Calculated properties

Formula; Space group; Functional; Remark; Result
amorphous In92Mg8 oxide; -; r²SCAN with HSE06's shift; a learned potential made the glass; refractive index n at λ = 633 nm 2.129
Zr5In3S; P63/mcm; r2SCAN; -; "mean Bader basin volume V_Bader of Zr 17.3 Å³; mean Bader basin volume V_Bader of In 28.8 Å³; mean Bader basin volume V_Bader of S 19.9 Å³"